monoclinic Be8Sb15Si8Sn in C2 by GGA-PBEsol → density 4.83 g/cm³, energy above competing phases 112 meV/atom, states at Fermi level 0.14 per eV per atom
AlMo3O6 in P1 by r²SCAN → density 5.97 g/cm³, energy above competing phases 128 meV/atom, cohesive energy 5.88 eV/atom
melt-quenched amorphous Si0.69B0.31O1.041N0.536 by r2SCAN+rVV10 (remark: a learned potential made the glass) → density 2.282 g/cm³, Young's modulus 87.719 GPa, mean coordination of the cations 3.638, mean bond length 1.605 Å, formation energy -2.120 eV/atom
rhombohedral Bi2MgNiY in R3m by HSE06+D3 → density 8.50 g/cm³, energy above competing phases 46 meV/atom
monoclinic RuS3Ti in C2/m by r2SCAN+rVV10 → density 4.75 g/cm³, energy above competing phases 194 meV/atom, cohesive energy 5.14 eV/atom, states at Fermi level 0.06 per eV per atom
rhombohedral Cu2FeHf in R3m by r²SCAN → density 10.72 g/cm³, energy above competing phases 173 meV/atom, cohesive energy 4.72 eV/atom, states at Fermi level 0.87 per eV per atom
monoclinic CuHfRbSe3 in P2_1/m by r²SCAN → density 5.96 g/cm³, energy above competing phases -61 meV/atom, cohesive energy 4.40 eV/atom
Mn7Ge3 in I4/mmm by r2SCAN+rVV10 → density 7.29 g/cm³, cohesive energy 3.84 eV/atom, states at Fermi level 0.452 per eV per atom
κ-alumina by r²SCAN → density 3.77 g/cm³, energy above competing phases 25 meV/atom, cohesive energy 6.42 eV/atom [expt.: density 3.72 g/cm³ (κ); Al2O3 (α, R-3c): cohesive energy 3052 kJ/mol (0 K, from formation enthalpies)]
melt-quenched amorphous Ge39Se61 (at.%) by r2SCAN+rVV10 (remark: a learned potential made the glass) → density 4.451 g/cm³, Young's modulus 20.970 GPa, mean coordination 2.743, mean bond length 2.404 Å, formation energy -0.185 eV/atom
tetragonal ordered Sc0.5In0.25Ga0.25N in P4mm by r²SCAN → density 6.037 g/cm³, mean distance to the nearest neighbour 2.166 Å, lattice constant a 3.197 Å, lattice constant c 8.896 Å, mean distance from the Ga site to its 6 nearest neighbours 2.220 Å
amorphous Ge38Se38.4Te23.6 by a learned potential → density 4.679 g/cm³, number density 32.012 atoms/nm³, mean coordination 2.798
amorphous Si-B-O-N (cation ratio Si:B = 80:20, N/(N+O) = 0.11) by r2SCAN+rVV10 (remark: a learned potential made the glass) → density 2.199 g/cm³, Young's modulus 68.9 GPa, mean coordination of the cations 3.79, mean bond length 1.598 Å, formation energy -2.64 eV/atom
BeGaBO4 in R-3 by r²SCAN → density 4.12 g/cm³, energy above competing phases 65 meV/atom, cohesive energy 5.92 eV/atom
Fe6Ga2Al in C2/m by r²SCAN → density 7.39 g/cm³, energy above competing phases 35 meV/atom, cohesive energy 4.26 eV/atom, states at Fermi level 0.32 per eV per atom
Ba2NiTeO6 in R-3m by r²SCAN → density 6.63 g/cm³, energy above competing phases -34 meV/atom, cohesive energy 4.92 eV/atom
a-Zr69B31 (at.%) by r²SCAN (remark: a learned potential made the glass) → density 6.174 g/cm³, mean coordination 11.42, mean bond length 2.914 Å, formation energy -0.221 eV/atom
tetragonal Pd2S3Sr in P4_12_12 by r²SCAN (remark: elastically unstable) → density 4.76 g/cm³
tetragonal InZr3 in I4/mmm by r²SCAN → density 7.16 g/cm³, energy above competing phases 23 meV/atom, cohesive energy 5.14 eV/atom, states at Fermi level 0.85 per eV per atom
LuInO3 in Ibca by r²SCAN → density 8.28 g/cm³, energy above competing phases 29 meV/atom, cohesive energy 5.88 eV/atom [expt.: LuInO3 (P63cm): density 8.3 g/cm³]
monoclinic ordered In0.5GaAl0.5O3 in C2/c by r2SCAN+rVV10 → density 5.73 g/cm³, energy above competing phases 43 meV/atom, cohesive energy 5.31 eV/atom
melt-quenched amorphous (SiO2)0.83(Li2O)0.17 by r2SCAN+rVV10 (remark: a learned potential made the glass) → density 2.39 g/cm³
melt-quenched amorphous (HfO2)0.767(MgO)0.197(Al2O3)0.036 by r2SCAN+rVV10 (remark: a learned potential made the glass) → density 8.41 g/cm³
monoclinic nickel metaborate (NiB2O4) in C2/c by r2SCAN+U → density 4.46 g/cm³, energy above competing phases -3 meV/atom